compound	symmetry	system	functional	electronic heat capacity coefficient γ [mJ/(mol K²)]
orthorhombic Ir$_4$Ni intermetallic	Immm	-	PBEsol+DMFT	15.055
monoclinic V$_2$TaCN$_2$	Cm	lattice parameters set to TaNb$_2$CN$_2$ values	PBEsol+DMFT	16.182
orthorhombic Ru$_2$Co$_2$Ni$_3$ intermetallic	Cmmm	-	PBEsol+DMFT	87.15
orthorhombic RuNi$_5$ intermetallic	Pmmn	(010) face, 7.5 Å thick layer	PBEsol+DMFT	47.448
HfRuIrSi2	I-4m2	-	PBEsol+DMFT	4.180
Co2AlNi2	C2/m	-	PBEsol+DMFT	57.10
rhombohedral NbCo$_3$NiAg intermetallic	R3m	under 4 GPa	PBEsol+DMFT	43.416
monoclinic TaNb$_2$SiGe$_5$	C2	+2.4% (001) biaxial strain, out-of-plane dimension fixed	PBEsol+DMFT	11.484
orthorhombic NiSi$_2$P$_3$	Imm2	-	PBEsol+DMFT	3.918
TaCoTe5	Cmcm	-	PBEsol+DMFT	9.317
Zr4Sn4Fe2CoNi	P4	-	PBEsol+DMFT	57.58
monoclinic La$_4$CuO$_7$ (lanthanum copper oxide)	C2/m	-	PBEsol+DMFT	2.50
tetragonal VZrCrRu intermetallic	P4mm	-	PBEsol+DMFT	14.040
CrCo2	C2/m	on the lattice of CrRh2	PBEsol+DMFT	50.61
tetragonal Ni$_2$AuGa intermetallic	P4/mmm	-	PBEsol+DMFT	3.712
tetragonal Pb$_2$TiRuO$_6$ (lead titanium ruthenium oxide)	P4/mmm	-	PBEsol+DMFT	20.27
orthorhombic TaPt$_2$Pd intermetallic	Pmmn	-	PBEsol+DMFT	3.756
hexagonal Rh$_3$Sn intermetallic	P6$_3$/mmc	lattice parameters set to Ni$_3$Sn values	PBEsol+DMFT	8.628
orthorhombic AlGaNi$_2$CoFeZr$_2$	Pmm2	-	PBEsol+DMFT	25.688
trigonal W$_2$Ru$_7$Co intermetallic	P3m1	-	PBEsol+DMFT	28.67
hexagonal NbCu$_2$ intermetallic	P6/mmm	-	PBEsol+DMFT	2.265
orthorhombic RhCo$_3$Ir$_5$ intermetallic	Imm2	-	PBEsol+DMFT	34.722
tetragonal MoSi (molybdenum silicide)	P4/nmm	-	PBEsol+DMFT	1.532
Nb4B2SnGe	P-6m2	-	PBEsol+DMFT	10.136